Computed values

Within SevenNet-0 (machine-learned potential), cubic AlIrHfMg [F-43m, cubic] (on the lattice of MgHfIrGa) is found to have a lowest optical phonon at the zone centre (negative if imaginary) of 61.00 cm⁻¹.

Within DFT-PBEsol, Zr2VAuN [P4/mmm] is found to have a lowest optical phonon at the zone centre (negative if imaginary) of 97.35 cm⁻¹.

Within DFT-HSE06, tetragonal MoCs2OF5 [I4mm, tetragonal] is found to have a lowest optical phonon at the zone centre (negative if imaginary) of 23.54 cm⁻¹.

CuAuIn2S4 [I-4] was studied in PET-MAD-S 1.6 (machine-learned potential), where its lowest optical phonon at the zone centre (negative if imaginary) equals -41.58 cm⁻¹.

Within DFT-r2SCAN, CaS3 [Aea2] (-2.25% biaxial strain in the (001) plane, other dimensions held) is found to have a lowest optical phonon at the zone centre (negative if imaginary) of 15.90 cm⁻¹.

Within LC-ωPBE, monoclinic NbBiO4 [C2/c, monoclinic] (-1% biaxial strain in the (001) plane) is found to have a lowest optical phonon at the zone centre (negative if imaginary) of 50.76 cm⁻¹.

hexagonal InCu [P6_3/mmc, hexagonal] was studied in DFT-HSE06, where its lowest optical phonon at the zone centre (negative if imaginary) equals 96.86 cm⁻¹.

trigonal ordered PbGe0.5Sn0.5 [P3m1, trigonal] was studied in DFT-HSE06, where its lowest optical phonon at the zone centre (negative if imaginary) equals 21.76 cm⁻¹.

Within DFT-PBEsol, monoclinic ordered Al0.5Sc0.5N [C2/m, monoclinic] (+1.5% biaxial strain in the (100) plane) is found to have a lowest optical phonon at the zone centre (negative if imaginary) of 178.5 cm⁻¹, a mean electronic relative permittivity of 8.274 and a long-wavelength refractive index (mean over directions) of 2.877.

Within PET-OMat-S (machine-learned potential), PdAu2Fe4 [Cmmm] is found to have a lowest optical phonon at the zone centre (negative if imaginary) of 22.69 cm⁻¹.

Within HSE06+D3(BJ), trigonal Pt2ZrS2Se4 [P3m1, trigonal] is found to have a lowest optical phonon at the zone centre (negative if imaginary) of 35.66 cm⁻¹.

Within DFT-r2SCAN, MnPd2PtO6 [Cmmm] (+1.5% biaxial strain in the (001) plane) is found to have a lowest optical phonon at the zone centre (negative if imaginary) of 112.2 cm⁻¹.

Within DFT (LDA), trigonal Sn2ZrTe6 [P-31m, trigonal] is found to have a lowest optical phonon at the zone centre (negative if imaginary) of 21.02 cm⁻¹.

Within DFT-r2SCAN, monoclinic ordered CuGaSe1.5Te0.5 [C2, monoclinic] (+2.4% shear strain between [100] and [010]) is found to have a lowest optical phonon at the zone centre (negative if imaginary) of 62.88 cm⁻¹.

Within r2SCAN+rVV10, trigonal ordered ZrS0.5Se0.5Te [P3m1, trigonal] (-2% biaxial strain in the (0001) plane) is found to have a lowest optical phonon at the zone centre (negative if imaginary) of 23.80 cm⁻¹.

delafossite AlCuO2 [R-3m, rhombohedral] (+1% biaxial strain in the (10-10) plane) was studied in DFT-PBEsol, where its lowest optical phonon at the zone centre (negative if imaginary) equals 155.1 cm⁻¹, its mean lattice thermal conductivity at 300 K equals 56.06 W/(m K), its lattice thermal conductivity across the c axis at 300 K equals 49.76 W/(m K), its lattice thermal conductivity along the c axis at 300 K equals 68.67 W/(m K) and its mean lattice thermal conductivity at 300 K with a single isotope of each element equals 56.85 W/(m K). Measurements on unstrained AlCuO2 (delafossite, R-3m) find a thermal conductivity of 3.5 W/(m K) (298 K, bulk material) and a thermal conductivity of 3.5 W/(m K) (298 K).

Within DFT-PBEsol, monoclinic Sc3Na2RbS6 [Cm, monoclinic] is found to have a lowest optical phonon at the zone centre (negative if imaginary) of 91.72 cm⁻¹, a mean electronic relative permittivity of 6.077 and a long-wavelength refractive index (mean over directions) of 2.465.

Within DFT-r2SCAN, trigonal ordered Cd0.25Hg0.25Zn0.5Te [P3m1, trigonal] is found to have a lowest optical phonon at the zone centre (negative if imaginary) of 19.83 cm⁻¹, a mean lattice thermal conductivity at 300 K of 1.966 W/(m K), a lattice thermal conductivity across the c axis at 300 K of 2.366 W/(m K) and a mean lattice thermal conductivity at 300 K with a single isotope of each element of 1.998 W/(m K).

Within DFT-r2SCAN, Sc2InAl2N5 [R-3m] (-3.6% biaxial strain in the (0001) plane) is found to have a lowest optical phonon at the zone centre (negative if imaginary) of 108.6 cm⁻¹, a mean lattice thermal conductivity at 300 K of 21.61 W/(m K), a lattice thermal conductivity across the c axis at 300 K of 26.82 W/(m K), a lattice thermal conductivity along the c axis at 300 K of 11.21 W/(m K) and a mean lattice thermal conductivity at 300 K with a single isotope of each element of 21.64 W/(m K).

Within DFT-r2SCAN, trigonal ordered Mg0.25Zn0.75Se0.75Te0.25 [P3m1, trigonal] (+1% biaxial strain in the (11-20) plane, other dimensions held) is found to have a lowest optical phonon at the zone centre (negative if imaginary) of 40.64 cm⁻¹.

Within DFT-PBEsol, KNaCu2Se2 [P-3m1] (-3% biaxial strain in the (0001) plane) is found to have a lowest optical phonon at the zone centre (negative if imaginary) of 49.77 cm⁻¹.

cubic ordered Ba0.75Sr0.25O [Pm-3m, cubic] (+4.5% shear strain between [110] and [001]) was studied in DFT-r2SCAN, where its lowest optical phonon at the zone centre (negative if imaginary) equals -85.25 cm⁻¹, its mean electronic relative permittivity equals 3.807 and its long-wavelength refractive index (mean over directions) equals 1.951.

YCuOSe [P4/nmm] (at 5 GPa) was studied in PET-OMat-S (machine-learned potential), where its lowest optical phonon at the zone centre (negative if imaginary) equals 70.77 cm⁻¹.

GeBi2Te4 [R-3m] (at 1.5 GPa) was studied in GFN1-xTB (tight binding), where its lowest optical phonon at the zone centre (negative if imaginary) equals -148.6 cm⁻¹.

monoclinic Zr3Ca2O8 [C2/m, monoclinic] was studied in PBE0, where its lowest optical phonon at the zone centre (negative if imaginary) equals 112.8 cm⁻¹.

Within PET-OMat-S (machine-learned potential), trigonal TiW2Nb2C5 [P3m1, trigonal] is found to have a lowest optical phonon at the zone centre (negative if imaginary) of 64.66 cm⁻¹.

Within DFT-r2SCAN, orthorhombic AuCs2As [Cmcm, orthorhombic] (at 4 GPa) is found to have a lowest optical phonon at the zone centre (negative if imaginary) of 44.68 cm⁻¹.

Within DFT-r2SCAN, cubic ordered Mg0.75Hg0.25S [P-43m, cubic] (+3% biaxial strain in the (110) plane) is found to have a lowest optical phonon at the zone centre (negative if imaginary) of 56.97 cm⁻¹, a mean electronic relative permittivity of 4.652 and a long-wavelength refractive index (mean over directions) of 2.157.

Within DFT-HSE06, hexagonal Hf2S [P6_3/mmc, hexagonal] (+2.4% biaxial strain in the (10-10) plane) is found to have a lowest optical phonon at the zone centre (negative if imaginary) of 72.97 cm⁻¹.

Within DFT-HSE06, hexagonal Ga3Zn2La [P6/mmm, hexagonal] is found to have a lowest optical phonon at the zone centre (negative if imaginary) of 45.95 cm⁻¹.

Within DFT-HSE06, monoclinic ordered Si0.5Ge0.375Sn0.125 [Cm, monoclinic] is found to have a lowest optical phonon at the zone centre (negative if imaginary) of 38.85 cm⁻¹.

Ti2CSi MAX phase (+1.5% biaxial strain in the (0001) plane, other dimensions held) was studied in DFT-r2SCAN, where its lowest optical phonon at the zone centre (negative if imaginary) equals 115.8 cm⁻¹.